First-principles data

* Sc$_{4}$SrBa$_{2}$O$_{9}$ (space group R$\bar{3}$m): TM cell volume (hexagonal axes, 48 atoms) 686.3 Å³
* Mn(H$_{2}$PO$_{4}$)$_{2}$·2H$_{2}$O (space group P2$_{1}$/c): r2SCAN+U+rVV10 cell volume 383.0 Å³, number of formula units Z 2
* K2DyCl5 (space group Pnma): r2SCAN+rVV10 volume of the conventional unit cell 826.9 Å³, number of formula units Z 4, volume per atom 25.84 Å³
* CsInCl3 (space group I4/m): PBE0 unit cell volume (Z = 20) 3334 Å³
* Nb5Sn (space group Cmmm): MACE-MPA-0 (machine-learned potential) cell volume V (Z = 2) 224.4 Å³
* Sc4Fe4Ge7 (space group I4/mmm): r2SCAN unit cell volume 942.6 Å³, number of formula units Z 4, volume per atom 15.71 Å³
* AlAgTe$_{2}$ (space group P$\bar{4}$m2): r2SCAN cell volume V (4 atoms) 122.9 Å³, volume per atom 30.72 Å³
* TiZnO$_{3}$ (space group C2/m): r2SCAN cell volume V 884.8 Å³, number of atoms in the cell 80